Calculated properties

PBEsol+DMFT run on InFe2Ta (Fm-3m) finished: γ = 2.728 mJ/(mol K²)